{"compound": "La6CuTe5", "space_group": "C2/m", "method": "r²SCAN+rVV10", "conventional cell volume [Å³]": 789.8, "number of formula units Z": 2, "volume per atom [Å³]": 32.91}
{"compound": "VWSi4", "space_group": "Cmmm", "method": "DFT-PBEsol", "conventional cell volume [Å³]": 156.0, "number of formula units Z": 2}
{"compound": "monoclinic cobalt monogermanide", "method": "DFT-r2SCAN", "conventional cell volume (Z = 8) [Å³]": 207.4}
{"compound": "La28Pd11Ge", "space_group": "Cm", "method": "DFT-r2SCAN", "conventional cell volume [Å³]": 2476, "number of formula units Z": 2, "volume per atom [Å³]": 30.95}
{"compound": "CuAu-type copper indium sulfide", "method": "MS2", "conventional cell volume [Å³]": 85.01, "number of formula units Z": 1}
{"compound": "FeRuIr6", "space_group": "Cmmm", "method": "DFT-PBEsol", "remark": "not the ground state", "conventional cell volume [Å³]": 218.0, "number of atoms in the cell": 16}
{"compound": "AuCu4Mg2Zn2", "space_group": "Imm2", "method": "DFT-HSE06", "conventional cell volume [Å³]": 263.4, "number of atoms in the cell": 18}
{"compound": "AgAlSiS4", "space_group": "I-4", "method": "DFT (LDA)", "conventional cell volume (Z = 2) [Å³]": 286.3}
{"compound": "KLaTi2O6", "space_group": "Amm2", "method": "AM05", "conventional cell volume (20 atoms) [Å³]": 238.1, "volume per atom [Å³]": 11.90}
{"compound": "ZrTi5Sn2", "space_group": "#25", "method": "BEEF-vdW", "conventional cell volume [Å³]": 151.3, "number of formula units Z": 1}
{"compound": "CaSiO3", "space_group": "P21/c", "method": "DFT-r2SCAN", "conventional cell volume (Z = 8) [Å³]": 490.8}
{"compound": "Cd4HfSnO8", "space_group": "P2/m", "method": "DFT-r2SCAN", "conventional cell volume [Å³]": 180.3, "number of formula units Z": 1}
{"compound": "Na4H3F", "space_group": "Pm-3m", "method": "DFT-PBEsol", "conventional cell volume (8 atoms) [Å³]": 106.9}
{"compound": "Cd6S5Se", "space_group": "P31m", "method": "PET-OMat-S (machine-learned potential)", "conventional cell volume (Z = 1) [Å³]": 321.1}
{"compound": "BaAsH", "space_group": "P21/m", "method": "rSCAN", "conventional cell volume [Å³]": 158.4, "number of atoms in the cell": 6}
{"compound": "U2CoOs", "space_group": "#198", "method": "DFT-r2SCAN", "conventional cell volume (16 atoms) [Å³]": 266.1}